[r2SCAN+U] manganese tin iodide (MnSnI4) in C2/m, No. 12: sliding energy barrier = 0.47 meV/Å², interlayer slip barrier (harder-to-shear interface if there are two) = 0.47 meV/Å²